Computed values

DFT (r2SCAN) predicts that Ba2AlNbO6 (R-3m) has a Vzz(Nb) of 0.04 ×10²¹ V/m², a ηQ(Nb) of 0.00, a magnitude of the Nb quadrupole coupling constant of 0.309 MHz and a highest nuclear quadrupole resonance frequency of niobium of 0.052 MHz.

DFT (r2SCAN) predicts that MgAg5 (P-62m) has a N(EF) of 0.27 per eV per atom.

DFT (r2SCAN) predicts that strontium calcium tungsten oxide (SrCa2WO6) (#146) has a computed energy gap of the non-polar reference of 3.68 eV.

r²SCAN+rVV10 gives the (121) face of NaHgAsS4 (#82) a surface formation energy of 0.39 J m-2.

DFT (r2SCAN) predicts that Rh2GaB2 (I4/mmm) has a bulk modulus K of 226 GPa.

DFT (r2SCAN) gives Sc10Ge3Sb3 (#189) an imaginary part of the dielectric constant due to interband transitions at 0.5 eV of 42, an imaginary part of the dielectric constant due to interband transitions at 0.75 eV of 26, an imaginary part of the dielectric constant due to interband transitions at 1 eV of 17, an imaginary part of the dielectric constant due to interband transitions at 1.25 eV of 14, an imaginary part of the dielectric constant due to interband transitions at 1.5 eV of 19 and an imaginary part of the dielectric constant due to interband transitions at 2 eV of 16.

r²SCAN+SOC gives HfTiZr2N (Pmmm) a volume of 17.4 Å³/atom.

DFT (r2SCAN) predicts that Fe8Co16Sn7B (Fm-3m) has a computed bandgap energy of 0.00 eV.